| crystal | symmetry | system | theory | remark | result |
|---|---|---|---|---|---|
| nickel nitride Ni3N | Pm-3m | - | PBEsol+DMFT at 600 K with a fixed double counting | - | DMFT magnetic-ion character of the band-edge states (lesser of the two edge values, 0 if there is no gap or a broad band defines it) 0.00 % |
| potassium manganese oxide K2MnO4 | Pnma | double counting: following, bands: pbesol, kelvin: 600 | PBEsol+DMFT at 600 K | - | DMFT magnetic-ion character of the band-edge states (lesser of the two edge values, 0 if there is no gap or a broad band defines it) 0.00 % |
| calcium iron nickel phosphide CaFeNiP2 | I-4m2 | u: 6.4, double counting: fixed, bands: pbesol, kelvin: 600 | PBEsol+DMFT at 600 K with U = 6.4 eV and a fixed double counting | - | DMFT magnetic-ion character of the band-edge states (lesser of the two edge values, 0 if there is no gap or a broad band defines it) 0.00 % |
| magnesium manganese titanium oxide MgMnTi2O6 | R3 | - | PBEsol+DMFT at 600 K | - | DMFT magnetic-ion character of the band-edge states (lesser of the two edge values, 0 if there is no gap or a broad band defines it) 0.00 % |
| ScFe6Ga6 intermetallic | Immm | u: 6.6, j: 0.7, double counting: fixed, bands: pbesol, kelvin: 600 | PBEsol+DMFT at 600 K with U = 6.6 eV, J = 0.7 eV and a fixed double counting | - | DMFT magnetic-ion character of the band-edge states (lesser of the two edge values, 0 if there is no gap or a broad band defines it) 0.00 % |
| scandium cobalt silicide ScCo5Si2 | P4/mmm | j: 0.35, double counting: fixed, bands: pbesol, kelvin: 600 | PBEsol+DMFT at 600 K with J = 0.35 eV and a fixed double counting | - | DMFT magnetic-ion character of the band-edge states (lesser of the two edge values, 0 if there is no gap or a broad band defines it) 0.00 % |
| Al1 Be9 Fe6 Nb3 Sc5 | R3m | double counting: fixed, bands: pbesol, kelvin: 600 | PBEsol+DMFT at 600 K with a fixed double counting | - | DMFT magnetic-ion character of the band-edge states (lesser of the two edge values, 0 if there is no gap or a broad band defines it) 0.00 % |
| zirconium iron silicide ZrFe5Si3 | P4/mmm | - | PBEsol+DMFT at 600 K with a fixed double counting | - | DMFT magnetic-ion character of the band-edge states (lesser of the two edge values, 0 if there is no gap or a broad band defines it) 0.00 % |
| TiPd2Al3 intermetallic | P-3m1 | double counting: fixed, bands: pbesol, kelvin: 600 | PBEsol+DMFT at 600 K with a fixed double counting | - | DMFT magnetic-ion character of the band-edge states (lesser of the two edge values, 0 if there is no gap or a broad band defines it) 0.00 % |
| K1 Nb1 O6 Rh1 Sr1 | Fdd2 | double counting: following, bands: pbesol, kelvin: 600 | PBEsol+DMFT at 600 K | - | DMFT magnetic-ion character of the band-edge states (lesser of the two edge values, 0 if there is no gap or a broad band defines it) 0.00 % |
| NiCu7 intermetallic | Fm-3m | - | PBEsol+DMFT at 600 K with a fixed double counting | - | DMFT magnetic-ion character of the band-edge states (lesser of the two edge values, 0 if there is no gap or a broad band defines it) 0.00 % |
| L21 Fe2VSi | - | - | PBEsol+DMFT at 600 K with a fixed double counting | - | DMFT magnetic-ion character of the band-edge states (lesser of the two edge values, 0 if there is no gap or a broad band defines it) 0.00 %; mean persistent Fe moment (DMFT) 0.59 μ_B |
| titanium manganese carbide Ti15MnC8 | R3m | j: 0.89, double counting: fixed, bands: r2scan, kelvin: 600 | r2SCAN+DMFT at 600 K with J = 0.89 eV and a fixed double counting | - | DMFT magnetic-ion character of the band-edge states (lesser of the two edge values, 0 if there is no gap or a broad band defines it) 0.00 % |
| sodium yttrium ruthenium oxide NaY2RuO6 | P21/c | double counting: following, bands: pbesol, kelvin: 600 | PBEsol+DMFT at 600 K | - | DMFT magnetic-ion character of the band-edge states (lesser of the two edge values, 0 if there is no gap or a broad band defines it) 50 % |
| Fe2Co3 | I4/mmm | - | r2SCAN+DMFT at 600 K with a fixed double counting | - | DMFT magnetic-ion character of the band-edge states (lesser of the two edge values, 0 if there is no gap or a broad band defines it) 0.00 % |
| titanium cobalt copper carbide Ti8Co2CuC8 | I4/mmm | double counting: fixed, bands: pbesol, kelvin: 600 | PBEsol+DMFT at 600 K with a fixed double counting | - | DMFT magnetic-ion character of the band-edge states (lesser of the two edge values, 0 if there is no gap or a broad band defines it) 0.00 % |
| niobium vanadium nitride NbVN2 | P63/mmc | double counting: fixed, bands: pbesol, kelvin: 600 | PBEsol+DMFT at 600 K with a fixed double counting | - | DMFT magnetic-ion character of the band-edge states (lesser of the two edge values, 0 if there is no gap or a broad band defines it) 0.00 % |
| lithium iron cobalt arsenide Li5Fe4Co2As6 | Pmm2 | - | PBEsol+DMFT at 600 K with a fixed double counting | - | DMFT magnetic-ion character of the band-edge states (lesser of the two edge values, 0 if there is no gap or a broad band defines it) 0.00 % |
| MnBe intermetallic | Pm-3m | - | PBEsol+DMFT at 600 K with a fixed double counting | - | DMFT magnetic-ion character of the band-edge states (lesser of the two edge values, 0 if there is no gap or a broad band defines it) 0.00 %; mean persistent Mn moment (DMFT) 2.25 μ_B |
| vanadium manganese gallium nitride V3MnGa2N2 | P63/mmc | double counting: following, bands: r2scan, kelvin: 600 | r2SCAN+DMFT at 600 K | - | DMFT magnetic-ion character of the band-edge states (lesser of the two edge values, 0 if there is no gap or a broad band defines it) 0.00 % |
| Co3Si | Cmcm | double counting: fixed, bands: pbesol, kelvin: 600 | PBEsol+DMFT at 600 K with a fixed double counting | - | DMFT magnetic-ion character of the band-edge states (lesser of the two edge values, 0 if there is no gap or a broad band defines it) 0.00 % |
| niobium carbide NbC6 | R-3m | u: 4.0, j: 0.0, double counting: fixed, bands: pbesol, kelvin: 600 | PBEsol+DMFT at 600 K with U = 4 eV, J = 0 eV and a fixed double counting | - | DMFT magnetic-ion character of the band-edge states (lesser of the two edge values, 0 if there is no gap or a broad band defines it) 0.00 % |
| tungsten cobalt boride W2CoB2 | Immm | - | PBEsol+DMFT at 600 K with a fixed double counting | - | DMFT magnetic-ion character of the band-edge states (lesser of the two edge values, 0 if there is no gap or a broad band defines it) 0.00 % |
| calcium vanadium oxide CaV4O9 | P4/n | - | r2SCAN+DMFT at 600 K | - | DMFT magnetic-ion character of the band-edge states (lesser of the two edge values, 0 if there is no gap or a broad band defines it) 85 % |
| indium titanium nitride In2Ti5N3 | R-3m | - | PBEsol+DMFT at 600 K with a fixed double counting | - | DMFT magnetic-ion character of the band-edge states (lesser of the two edge values, 0 if there is no gap or a broad band defines it) 0.00 % |
| Cu6SnO8 | Fm-3m | - | r2SCAN+DMFT at 600 K | - | DMFT magnetic-ion character of the band-edge states (lesser of the two edge values, 0 if there is no gap or a broad band defines it) 53 % |
| iron gallium silicide Fe3GaSi2 | P6/mmm | - | r2SCAN+DMFT at 600 K with a fixed double counting | - | DMFT magnetic-ion character of the band-edge states (lesser of the two edge values, 0 if there is no gap or a broad band defines it) 0.00 % |
| manganese boride Mn5B3 | I4/mcm | u: 5.4, j: 0.7, double counting: fixed, bands: r2scan, kelvin: 600 | r2SCAN+DMFT at 600 K with U = 5.4 eV, J = 0.7 eV and a fixed double counting | - | DMFT magnetic-ion character of the band-edge states (lesser of the two edge values, 0 if there is no gap or a broad band defines it) 0.00 % |
| samarium niobium oxide Sm2Nb2O7 | Fd-3m | double counting: following, bands: r2scan, kelvin: 600 | r2SCAN+DMFT at 600 K | 4f levels left out | DMFT magnetic-ion character of the band-edge states (lesser of the two edge values, 0 if there is no gap or a broad band defines it) 0.00 % |
| HfFeP | P-62m | double counting: fixed, bands: r2scan, kelvin: 600 | r2SCAN+DMFT at 600 K with a fixed double counting | - | DMFT magnetic-ion character of the band-edge states (lesser of the two edge values, 0 if there is no gap or a broad band defines it) 0.00 % |
| Ti2MnCu | Fm-3m | double counting: fixed, bands: pbesol, kelvin: 600 | PBEsol+DMFT at 600 K with a fixed double counting | - | DMFT magnetic-ion character of the band-edge states (lesser of the two edge values, 0 if there is no gap or a broad band defines it) 0.00 %; mean persistent Mn moment (DMFT) 0.17 μ_B |
| Heusler compound Ru2CrSi | - | double counting: fixed, bands: r2scan, kelvin: 600 | r2SCAN+DMFT at 600 K with a fixed double counting | - | DMFT magnetic-ion character of the band-edge states (lesser of the two edge values, 0 if there is no gap or a broad band defines it) 47 % |